Simulation summary

compound  symmetry  case  theory  remark  surface semilocal ionisation energy [eV]  surface semilocal electron affinity [eV]
Li2ZnSnS4(010) slab  #31  -  r²SCAN+rVV10  -  5.99  3.64
Sr2BeSi2O7(201) slab  #113  against: Si  r²SCAN  about 1.1 eV less on a face of like energy  7.11  1.40